compound; symmetry; theory; result
lanthanum iron oxide; #74; SevenNet-l3i5 (machine-learned potential); unit cell volume (Z = 4) 250.9 Å³
HfRh2Zn; #225; DFT (PBEsol); "volume of the conventional unit cell 238.0 Å³; number of atoms in the cell 16"
HfZrNb2N4; #10; DFT (PBE); "unit cell volume 90.36 Å³; number of formula units Z 1"
CaSi10N14; #156; DFT (r2SCAN); "cell volume 250.0 Å³; number of atoms in the cell 25"